Crystal  Symmetry  Theory  Result
Sr2NbVO6  C2/m, no. 12  r2SCAN+U shifted to the HSE06 gap  n_∞ 2.26; electronic part of the relative permittivity (ε_el) 5.09; refractive index at 589 nm 2.43; static electronic birefringence 0.051; birefringence (λ = 589 nm) 0.146; energy at which direct absorption first reaches 1 per micrometre 2.64 eV
Cs2RbYCl6  Pmmn, no. 59  r2SCAN+rVV10 shifted to the HSE06 gap  n_∞ 1.60; electronic part of the relative permittivity (ε_el) 2.56; refractive index at 589 nm 1.62; static electronic birefringence 0.002; birefringence (λ = 589 nm) 0.002; Abbe value 44
SrHf(AsO4)2  P-3  r2SCAN shifted to the HSE06 gap  n_∞ 1.73; electronic part of the relative permittivity (ε_el) 3.00; refractive index at 589 nm 1.75; static electronic birefringence 0.042; birefringence (λ = 589 nm) 0.043; Abbe value 51
K3VCl6  P21/c, no. 14  r2SCAN+U+rVV10 shifted to the HSE06 gap  n_∞ 1.67; electronic part of the relative permittivity (ε_el) 2.78; refractive index at 589 nm 1.70; static electronic birefringence 0.005; birefringence (λ = 589 nm) 0.006; Abbe value 31